Simulation summary

## amorphous Ta50Ti24La15Nb11 oxide
r2SCAN+rVV10 results
remark: a learned potential made the glass
harmonic specific heat at 100 K: 0.153 J/g·K
harmonic specific heat at 150 K: 0.226 J/g·K
harmonic specific heat at 200 K: 0.282 J/g·K
harmonic specific heat at 250 K: 0.324 J/g·K
harmonic specific heat at 300 K: 0.356 J/g·K
harmonic specific heat at 400 K: 0.397 J/g·K